AlGaIn4N6 (P3m1)
functional: SCAN+rVV10
reciprocal of the direction-averaged inverse hole effective mass: 0.218 m_0

NbTiAlO6 (P4_2nm)
functional: DFT-r2SCAN
formation enthalpy: -3.13 eV/atom